At the DFT (LDA) level, BaCu (P63/mmc) (compare: mixture) shows a V0 (LDA) of 31.69 Å^3/atom and a LDA-calculated formation enthalpy ΔHf at 0 K of -0.033 eV per atom.